Simulation summary

compound; symmetry; theory; result
Sn₂AgAs₂; R-3m, rhombohedral; LDA; "cell volume V (hexagonal axes, Z = 3) 339.3 Å³; volume per atom 22.62 Å³"
GaZr₂; P-62m, hexagonal; r²SCAN; "volume of the unit cell 186.2 Å³; number of formula units Z 3"
HgBaCsSb; F-43m, cubic; PET-MAD-S 1.6+D3(BJ) (machine-learned potential); "volume of the unit cell 631.8 Å³; number of formula units Z 4; volume per atom 39.49 Å³"
TaSiC₂; P3m1, trigonal; PET-MAD-S 1.6 (machine-learned potential); "volume of the unit cell 97.94 Å³; number of atoms in the cell 8"
VSe4At; C2/c; r2SCAN+rVV10; "volume of the unit cell 676.8 Å³; number of formula units Z 4; volume per atom 28.20 Å³"
Al4BiAsSb2; R3m; PET-OMAD-S (machine-learned potential); "volume of the unit cell (hexagonal axes) 675.4 Å³; number of atoms in the cell 24"
PdAg₂Ba; Cmcm, orthorhombic; PBEsol; cell volume V (Z = 4) 380.6 Å³
Rb2PdS2; Immm; r2SCAN+rVV10; "cell volume V (Z = 2) 258.5 Å³; volume per atom 25.85 Å³"
Ga₃Ni₂Mn; P-3m1, trigonal; r²SCAN; unit cell volume (6 atoms) 76.74 Å³
cobalt(II) selenide; P6₃/mmc, hexagonal; PBEsol; cell volume (4 atoms) 55.55 Å³
GeCSi₆; R3, rhombohedral; RPBE; "unit cell volume (hexagonal axes, 24 atoms) 393.9 Å³; volume per atom 16.41 Å³"
AuAgK₄; I422, tetragonal; PBEsol; "unit-cell volume 438.8 Å³; number of atoms in the cell 12"
HfGeSi₄N₈; R3m, rhombohedral; LDA; "unit cell volume (hexagonal axes, 42 atoms) 389.4 Å³; volume per atom 9.272 Å³"
TaCaNO₂; I4/mcm, tetragonal; r²SCAN; unit cell volume (Z = 4) 244.1 Å³
WTi₂Si₆; C222, orthorhombic; PET-OMAD-S (machine-learned potential); "unit cell volume (18 atoms) 244.3 Å³; volume per atom 13.57 Å³"
ordered Hg₀.₅Zn₀.₅Te; R3m, rhombohedral; PET-OMat-S+D3(BJ) (machine-learned potential); "conventional cell volume (hexagonal axes) 378.8 Å³; number of atoms in the cell 12"